Formula; Space group; Theory; Result
monoclinic FrK4H5; C2/m; r2SCAN+rVV10; "mean phonon frequency (Fr) 38 cm-1; mean phonon frequency (K) 99 cm-1; mean phonon frequency (H) 586 cm-1"
tetragonal Cu2MoSe4; P-42m; r2SCAN+rVV10; "mean phonon frequency (Cu) 153 cm-1; mean phonon frequency (Mo) 240 cm-1; mean phonon frequency (Se) 157 cm-1"
CaNi(AsO4)(OH); P212121; r2SCAN+U; "mean phonon frequency (Ca) 199 cm-1; mean phonon frequency (Ni) 226 cm-1; mean phonon frequency (H) 1723 cm-1; mean phonon frequency (As) 329 cm-1; mean phonon frequency (O) 458 cm-1"
orthorhombic CaYRh2Zn; Imm2; r2SCAN; "mean phonon frequency (Ca) 182 cm-1; mean phonon frequency (Y) 118 cm-1; mean phonon frequency (Rh) 112 cm-1; mean phonon frequency (Zn) 149 cm-1"
cubic TiFeRhAl; F-43m; r2SCAN; "mean phonon frequency (Ti) 268 cm-1; mean phonon frequency (Fe) 235 cm-1; mean phonon frequency (Rh) 193 cm-1; mean phonon frequency (Al) 323 cm-1"
orthorhombic NiC2N4H2; Pnnm; r2SCAN; "mean phonon frequency (Ni) 204 cm-1; mean phonon frequency (C) 847 cm-1; mean phonon frequency (N) 600 cm-1; mean phonon frequency (H) 1665 cm-1"
orthorhombic Sc3As2; Pnma; r2SCAN; "mean phonon frequency (Sc) 199 cm-1; mean phonon frequency (As) 164 cm-1"
tetragonal Mg14NiVO16; P4/mmm; r2SCAN+U; "mean phonon frequency (Mg) 348 cm-1; mean phonon frequency (Ni) 230 cm-1; mean phonon frequency (V) 295 cm-1; mean phonon frequency (O) 448 cm-1"
tetragonal Tb2Ti2O5S2; I4/mmm; r2SCAN; "mean phonon frequency (Tb) 125 cm-1; mean phonon frequency (Ti) 316 cm-1; mean phonon frequency (O) 408 cm-1; mean phonon frequency (S) 254 cm-1"
tetragonal Rb2(N3)I; P4/mbm; r2SCAN+rVV10; "mean phonon frequency (Rb) 74 cm-1; mean phonon frequency (N) 615 cm-1; mean phonon frequency (I) 61 cm-1"
rhombohedral CsUF6; R-3; r2SCAN+U; "mean phonon frequency (Cs) 58 cm-1; mean phonon frequency (U) 127 cm-1; mean phonon frequency (F) 253 cm-1"
orthorhombic CuInSeS; I212121; r2SCAN; "mean phonon frequency 162 cm-1; Debye temperature of the mean phonon frequency 310 K; widest phonon gap 37 cm-1; zero point energy 30.1 meV/atom; isochoric specific heat at 298 K 0.324 J/(g K)"